{"formula": "LaYNb2O8", "sg": "C2", "case": "Mo substituting for Nb (site 2 of 2), 1 in 4", "xc": "HSE06@PBE", "computed widest gap near the Fermi level [eV]": 2.760, "computed gap between filled and empty levels [eV]": 1.771, "net spin moment of the cell [μB]": 1, "largest spin moment on one atom [μB]": 0.741}
{"formula": "lanthanum yttrium oxide (LaY3O6)", "sg": "P3m1, #156", "case": "point defect O_i^0, 30 atoms per supercell", "xc": "B3LYP+D3(BJ)", "computed widest gap near the Fermi level [eV]": 5.785, "computed gap between filled and empty levels [eV]": 5.785}